DFT results

Task: estimate the DFT (r2SCAN) result for tetragonal CoPt$_8$ in I4/mmm.
Answer: volume of the conventional unit cell (Z = 2) 269.0 Å³